Compound; Symmetry; Functional; Remark; Result
rhombohedral Bi2Se2Te; R3m; PET-OMat-S+D3(BJ) (machine-learned potential); -; "conventional cell volume (hexagonal axes) 450.3 Å³; number of atoms in the cell 15; volume per atom 30.02 Å³"
cubic Co3Mn; Pm-3m; r2SCAN meta-GGA; doubtful; "unit cell volume (4 atoms) 40.07 Å³; volume per atom 10.02 Å³"
VNb; Fd-3m; r2SCAN meta-GGA; -; "volume of the unit cell (16 atoms) 252.4 Å³; volume per atom 15.78 Å³"
monoclinic SiSn; Cm; PET-OMAD-S (machine-learned potential); -; "volume of the unit cell 425.9 Å³; number of atoms in the cell 16"
orthorhombic Ga4InAlP2As4; C222; PBEsol+D3; -; "unit cell volume (24 atoms) 544.6 Å³; volume per atom 22.69 Å³"
monoclinic Nb7TiN8; P2/m; PET-OMat-S (machine-learned potential); -; "volume of the conventional unit cell (16 atoms) 174.3 Å³; volume per atom 10.89 Å³"
monoclinic SnZrSe4; P2/m; PBE+D3(BJ); -; conventional cell volume (6 atoms) 150.2 Å³
rhombohedral Fe2PbO4; R3; r2SCAN+U; -; unit cell volume (hexagonal axes, 21 atoms) 364.8 Å³
rhombohedral Pd5Pt3; R-3m; r2SCAN meta-GGA; -; "volume of the conventional unit cell (hexagonal axes) 360.5 Å³; number of atoms in the cell 24"
triclinic C26H36Br2N4O6; P-1; r2SCAN+rVV10; -; volume of the conventional unit cell (Z = 1) 663.8 Å³
cubic InPtV6; Pm-3; MS-PBEl; -; conventional cell volume (8 atoms) 114.7 Å³
w-BN; P6_3mc; DFT (PBEsol); -; "unit cell volume 23.50 Å³; number of atoms in the cell 4"
rhombohedral Bi2ZrH; R3m; optB86b-vdW; -; conventional cell volume (hexagonal axes, 12 atoms) 268.1 Å³
tetragonal MgCu2SiTe4; I-42m; PET-OMat-S (machine-learned potential); -; "volume of the unit cell (16 atoms) 453.7 Å³; volume per atom 28.35 Å³"
orthorhombic Rb2GeClBr3; Immm; HSE06 hybrid DFT; -; unit cell volume (Z = 2) 501.1 Å³
Hf2Nb3N5; I4/mmm; DFT (PBEsol); -; "unit cell volume 217.2 Å³; number of formula units Z 2"
Hf2SSe2Te; P3m1; rVV10; -; "conventional cell volume 159.6 Å³; number of formula units Z 1"
tetragonal Ni5Nb3Sb5; I-4m2; DFT (PBE); -; "volume of the unit cell (26 atoms) 526.2 Å³; volume per atom 20.24 Å³"
tetragonal BiRhLaSb; P4/nmm; r2SCAN meta-GGA; -; "unit cell volume 210.9 Å³; number of formula units Z 2"
trigonal SnAu2P2; P-3m1; r2SCAN meta-GGA; -; "unit cell volume 97.96 Å³; number of formula units Z 1"
tetragonal In4Ba; I4/mmm; r2SCAN meta-GGA; -; "unit cell volume 303.2 Å³; number of formula units Z 2"
orthorhombic Pd5Mn2Si; Pbam; MACE-MPA-0 (machine-learned potential); not the ground state; "cell volume 236.1 Å³; number of atoms in the cell 16"
trigonal SnZrHfTe6; P3m1; optPBE-vdW; -; unit-cell volume (9 atoms) 297.5 Å³
orthorhombic Zr2GdF11; Ibam; PBE+U; -; "cell volume V 855.7 Å³; number of formula units Z 4"
trigonal Te; P3121; PBE+D4; -; "cell volume (3 atoms) 97.87 Å³; volume per atom 32.62 Å³"
tetragonal NbTaY2Si2; P-4m2; optB88-vdW; -; "unit cell volume 124.3 Å³; number of atoms in the cell 6"
YInSn2; P4/mmm; DFT (PBEsol); -; "cell volume 98.56 Å³; number of atoms in the cell 4"
trigonal Pt2Zr4CN; P-3m1; PET-OMat-S (machine-learned potential); -; conventional cell volume (8 atoms) 129.3 Å³
orthorhombic ScCN2Br; Pmma; r2SCAN meta-GGA; -; unit cell volume (10 atoms) 181.9 Å³
SrCdAs2O7; P-1; DFT (PBEsol); -; "unit cell volume (22 atoms) 301.2 Å³; volume per atom 13.69 Å³"
ZrHfO4; I4_1/a; MACE-MPA-0 (machine-learned potential); -; "unit-cell volume 277.0 Å³; number of atoms in the cell 24"
tetragonal NiRu2Mo; P4/mmm; DFT (PBEsol); -; "unit-cell volume 52.19 Å³; number of atoms in the cell 4"